We ran PBEsol+DMFT on Pd4Ni (No. 87) and found that its electronic heat capacity coefficient is 33.485 mJ/(mol K²). When ZrNi2Si2 (No. 139) is calculated with PBEsol+DMFT, the electronic heat capacity coefficient is 6.480 mJ/(mol K²). When CoNiP (No. 129) is calculated with PBEsol+DMFT, the electronic heat capacity coefficient is 2.457 mJ/(mol K²). We ran PBEsol+DMFT on CaRh3Sn2 (P6/mmm) (on the lattice of CaRh3Ge2) and found that its electronic heat capacity coefficient is 4.386 mJ/(mol K²). When CuNiPt6 (No. 139) is calculated with PBEsol+DMFT, the electronic heat capacity coefficient is 39.192 mJ/(mol K²). When TiCoAl2 (No. 65) is calculated with PBEsol+DMFT, the electronic heat capacity coefficient is 11.144 mJ/(mol K²). We ran PBEsol+DMFT on Mn2FeCoC4 (I-4) (-3.6% uniaxial strain along [001], other dimensions held) and found that its electronic heat capacity coefficient is 26.304 mJ/(mol K²). We ran PBEsol+DMFT on Hf2Ti3NbN6 (No. 164) and found that its electronic heat capacity coefficient is 13.73 mJ/(mol K²). When CrRh4 (No. 87) is calculated with PBEsol+DMFT, the electronic heat capacity coefficient is 35.245 mJ/(mol K²). When ordered LaZr0.5Ti0.5Ge (No. 71) is calculated with PBEsol+DMFT, the electronic heat capacity coefficient is 13.431 mJ/(mol K²). We ran PBEsol+DMFT on Ti3VC2N2 (C2/m) and found that its electronic heat capacity coefficient is 12.960 mJ/(mol K²). When Ca2VO4 (No. 139) is calculated with PBEsol+DMFT, the electronic heat capacity coefficient is 28.035 mJ/(mol K²). When ScTiCu4 (No. 123) is calculated with PBEsol+DMFT, the electronic heat capacity coefficient is 12.120 mJ/(mol K²). When Zr2Co2NiPd (No. 12) is calculated with PBEsol+DMFT, the electronic heat capacity coefficient is 20.730 mJ/(mol K²). When Rh3ReAs4 (No. 6) is calculated with PBEsol+DMFT, the electronic heat capacity coefficient is 9.696 mJ/(mol K²). When PtNi2Te3SeS2 (No. 1) is calculated with PBEsol+DMFT, the electronic heat capacity coefficient is 9.297 mJ/(mol K²). When NbGa (No. 65) is calculated with PBEsol+DMFT, the electronic heat capacity coefficient is 2.610 mJ/(mol K²). We ran PBEsol+DMFT on TiNbSi2As2 (No. 99) and found that its electronic heat capacity coefficient is 4.902 mJ/(mol K²). We ran PBEsol+DMFT on Ta3FeCo7Sn (R3m) (at 6 GPa) and found that its electronic heat capacity coefficient is 56.50 mJ/(mol K²). When WMoSi3C5 (No. 160) (-1.5% biaxial strain in the (0001) plane) is calculated with PBEsol+DMFT, the electronic heat capacity coefficient is 8.06 mJ/(mol K²). We ran PBEsol+DMFT on MoAs2 (P63/mmc) (on the lattice of CrAs2) and found that its electronic heat capacity coefficient is 0.849 mJ/(mol K²). When Hf2NbS3Te3 (P3m1) is calculated with PBEsol+DMFT, the electronic heat capacity coefficient is 15.120 mJ/(mol K²). We ran PBEsol+DMFT on Y3Ru2Au (P4/mmm) and found that its electronic heat capacity coefficient is 9.006 mJ/(mol K²). We ran PBEsol+DMFT on Cr3VCN (No. 44) and found that its electronic heat capacity coefficient is 16.602 mJ/(mol K²).